Computed values

## Mg2Ni3Zn in R-3m, rhombohedral
r2SCAN results
convex hull distance ΔE_hull: 5 meV per atom
cohesive energy Ec: 3.35 eV per atom
DOS(EF): 0.73 per eV per atom
Sommerfeld parameter γ from the bare DOS at EF: 10.38 mJ/(mol K²)
crystallographic density Dx: 5.97 g/cc

## La2Ru2Al in Immm, orthorhombic
PBEsol+DMFT results
γel: 7.620 mJ/(mol K²)

## Cs2SrNiF6 in Fm-3m
a learned potential, quasi-harmonic to first order, at constant pressure, on a structure that the potential relaxed and DFT didn't results
MLIP-predicted specific heat at constant pressure at 300 K: 232 J/(mol K)

## Sc2Pd2Sn in P4/mbm, tetragonal, (100) slab, 3.7 Å thick
PBEsol+DMFT results
γel: 4.875 mJ/(mol K²)

## Pd3Al in R-3m, rhombohedral
PBEsol+DMFT results
γel: 6.060 mJ/(mol K²)

## filled beta-Mn-type Mo3Re2C
r2SCAN results
convex hull distance ΔE_hull: 82 meV per atom
cohesive energy Ec: 6.59 eV per atom
DOS(EF): 0.80 per eV per atom
Sommerfeld parameter γ from the bare DOS at EF: 11.28 mJ/(mol K²)
crystallographic density Dx: 13.59 g/cc
formation enthalpy with spin-orbit coupling: 0.008 eV per atom

## NaGaTe2 in I4/mcm, tetragonal
r2SCAN, harmonic, at constant volume results
harmonic phonon specific heat Cph at 298 K using the r2SCAN functional: 96.8 J/(mol K)

## Rh2CdGa in P4/mmm, tetragonal
r2SCAN results
convex hull distance ΔE_hull: 0.0 meV per atom
cohesive energy Ec: 4.21 eV per atom
DOS(EF): 0.32 per eV per atom
Sommerfeld parameter γ from the bare DOS at EF: 3.00 mJ/(mol K²)
crystallographic density Dx: 10.84 g/cc

## LaBO3 in Pnma, orthorhombic
a learned potential, harmonic, on a structure that the potential relaxed and DFT didn't results
MLIP ratio of the top to the bottom of the first phonon gap (1 if gapless): 1.56
vibrational zero-point energy calculated with a machine learning force field: 92.5 meV per atom
vibrational contribution to the entropy at T = 298 K (ML potential): 88.5 J/(mol K)

## V4WIr5 in P4/mmm, tetragonal
r2SCAN results
convex hull distance ΔE_hull: 44 meV per atom
cohesive energy Ec: 6.73 eV per atom
DOS(EF): 0.83 per eV per atom
Sommerfeld parameter γ from the bare DOS at EF: 19.6 mJ/(mol K²)
crystallographic density Dx: 16.06 g/cc
formation enthalpy with spin-orbit coupling: -0.499 eV per atom

## Y4Sb3 in I-43d, cubic
r2SCAN+rVV10 results
convex hull distance ΔE_hull: 34 meV per atom
cohesive energy Ec: 4.89 eV per atom
DOS(EF): 0.62 per eV per atom
Sommerfeld parameter γ from the bare DOS at EF: 10.22 mJ/(mol K²)
crystallographic density Dx: 6.17 g/cc
formation enthalpy with spin-orbit coupling: -1.207 eV per atom

## Zr2MnFe in P4/mmm, tetragonal
r2SCAN results
convex hull distance ΔE_hull: 138 meV per atom
cohesive energy Ec: 4.82 eV per atom
DOS(EF): 1.16 per eV per atom
Sommerfeld parameter γ from the bare DOS at EF: 10.92 mJ/(mol K²)
crystallographic density Dx: 6.84 g/cc